DFT results

MoGe2 (space group Fddd, orthorhombic) by vdW-DF2 (remark: doubtful: it relaxed to a cell whose proportions differ from the given one's by over 8%) → conventional cell volume 425.7 Å³, number of formula units Z 8
Ru by PBE → conventional cell volume 27.43 Å³, number of atoms in the cell 2, volume per atom 13.72 Å³
EuZrS2F2 (space group P4mm, tetragonal) by PBEsol → conventional cell volume 92.18 Å³, number of formula units Z 1
ZrPdIn5 (space group P4/mmm, tetragonal) by r2SCAN+SOC → conventional cell volume (Z = 1) 155.0 Å³, volume per atom 22.15 Å³
AlCuSSe (space group C2/m, monoclinic) by PBEsol → conventional cell volume 287.6 Å³, number of atoms in the cell 16, volume per atom 17.98 Å³
Au3Hg2 (space group I4/mmm, tetragonal) by r²SCAN → conventional cell volume (10 atoms) 191.3 Å³
Lu2CoRu5B4 (space group Cmmm) by r²SCAN → conventional cell volume 300.6 Å³, number of formula units Z 2
CaLaPd4Ga2 (space group P-6m2, hexagonal) by r²SCAN → conventional cell volume 159.7 Å³, number of atoms in the cell 8
Al3GaGeAs2Se (space group Cm, monoclinic) by HSE06 → conventional cell volume (Z = 2) 374.7 Å³
LiNbN2 (space group Pmma, orthorhombic) by r²SCAN → conventional cell volume (8 atoms) 92.72 Å³, volume per atom 11.59 Å³
Mo2Ga2C (space group P6_3/mmc, hexagonal) by PBEsol → conventional cell volume 142.3 Å³, number of formula units Z 2
DyTl (space group Pm-3m) by r²SCAN → conventional cell volume (Z = 1) 53.34 Å³
Sc2Co4GaGe3 (space group P-4m2, tetragonal) by r²SCAN → conventional cell volume (Z = 1) 145.6 Å³
MgTl2Se4 (space group P-42m, tetragonal) by r2SCAN-L → conventional cell volume 209.1 Å³, number of atoms in the cell 7, volume per atom 29.87 Å³
CoPtAl2 (space group Pmc21) by PET-OMat-S (machine-learned potential) → conventional cell volume (Z = 2) 111.8 Å³
Na2SnCl4 (space group Cmmm, orthorhombic) by r2SCAN+rVV10 → conventional cell volume (Z = 2) 361.9 Å³
GeGaBiS (space group P3m1) by rev-vdW-DF2 → conventional cell volume 107.3 Å³, number of formula units Z 1
rock-salt MgSe by LDA → conventional cell volume (Z = 4) 156.7 Å³
CuAu-ordered AlGaAs2 by PBEsol → conventional cell volume 91.26 Å³, number of formula units Z 1
Mg6ZnO7 (space group C2/m, monoclinic) by PBEsol → conventional cell volume (Z = 2) 262.9 Å³, volume per atom 9.388 Å³
Ca3N2 (space group P-3m1, trigonal) by r²SCAN → conventional cell volume 85.63 Å³, number of atoms in the cell 5
Zn4Hg4SeSTe6 (space group Cm, monoclinic) by Stillinger-Weber (force field) → conventional cell volume (32 atoms) 932.4 Å³
SrCaNI (space group R-3m, rhombohedral) by r2SCAN+D3(BJ) → conventional cell volume (hexagonal axes, 24 atoms) 587.2 Å³
CaFe2Si2 (space group I4/mmm, tetragonal) by r²SCAN → conventional cell volume 158.0 Å³, number of atoms in the cell 10